ScPtZn (Cmcm), dilute Al solute | DFT-r2SCAN (remark: it replaces Zn; with a chemical potential of -0.41 eV for the replaced atom) | dissolution energy from the elemental solute: -0.85 eV
TiSi2-type titanium digermanide, Sb at infinite dilution | DFT-r2SCAN (remark: it replaces Ge; with a chemical potential of 0.0 eV for the replaced atom) | dissolution energy from the elemental solute: 0.49 eV
PrPdZn (P-62m), dilute Al solute | DFT-r2SCAN (remark: it replaces Zn; with a chemical potential of -0.44 eV for the replaced atom) | dissolution energy from the elemental solute: -0.79 eV
Ti4BN2 (Cmcm), dilute Ir solute | DFT-r2SCAN (remark: it replaces B; with a chemical potential of -1.49 eV for the replaced atom) | dissolution energy from the elemental solute: 0.20 eV
Fe3Si (Fm-3m), dilute Ga solute | DFT-r2SCAN (remark: it replaces Si; with a chemical potential of -0.62 eV for the replaced atom) | dissolution energy from the elemental solute: 0.05 eV
D024 ZrPd3 (P63/mmc), dilute Al solute | DFT-r2SCAN (remark: it replaces Zr; with a chemical potential of -2.91 eV for the replaced atom) | dissolution energy from the elemental solute: -2.39 eV
C11b moly disilicide, Ti at infinite dilution | DFT-r2SCAN (remark: it replaces Mo; with a chemical potential of -1.41 eV for the replaced atom) | dissolution energy from the elemental solute: -0.86 eV
L12 titanium trialuminide, Nb at infinite dilution | DFT-r2SCAN (remark: it replaces Ti; with a chemical potential of -1.63 eV for the replaced atom) | dissolution energy from the elemental solute: -1.24 eV
C14 Laves phase TiFe2 (P63/mmc), dilute Se solute | DFT-r2SCAN (remark: it replaces Fe; with a chemical potential of -0.18 eV for the replaced atom) | dissolution energy from the elemental solute: -0.55 eV
VNiP (Pnma), Mn at infinite dilution | DFT-r2SCAN (remark: it replaces V; with a chemical potential of -1.41 eV for the replaced atom) | dissolution energy from the elemental solute: -0.81 eV
fcc Ir (Fm-3m), dilute Ni solute | DFT-r2SCAN (remark: it replaces Ir) | dissolution energy from the elemental solute: 0.18 eV | solution energy at the solubility limit: 0.23 eV | solute misfit volume: -2.7 Å³ per solute atom | solute magnetic moment: 0.6 μ_B
fluorite-type CoSi2 (Fm-3m), dilute Al solute | DFT-r2SCAN (remark: it replaces Si; with a chemical potential of -0.25 eV for the replaced atom) | dissolution energy from the elemental solute: -0.04 eV
famatinite Cu3SbS4 (I-42m), dilute Sn solute | DFT-r2SCAN (remark: it replaces Sb; with a chemical potential of -0.85 eV for the replaced atom) | dissolution energy from the elemental solute: -1.94 eV
orthorhombic copper germanium selenide, Ga at infinite dilution | DFT-r2SCAN (remark: it replaces Ge; with a chemical potential of 0.0 eV for the replaced atom) | dissolution energy from the elemental solute: -1.18 eV
Pd3B (Pnma), Cu at infinite dilution | DFT-r2SCAN (remark: it replaces Pd; with a chemical potential of -0.23 eV for the replaced atom) | dissolution energy from the elemental solute: 0.15 eV
Mn3Al9Si (P63/mmc), dilute Mg solute | DFT-r2SCAN (remark: it replaces Al; with a chemical potential of -0.12 eV for the replaced atom) | dissolution energy from the elemental solute: 0.22 eV
Ni20Ga3B6 (Fm-3m), Hf at infinite dilution | DFT-r2SCAN (remark: it replaces Ga; with a chemical potential of -1.01 eV for the replaced atom) | dissolution energy from the elemental solute: -2.21 eV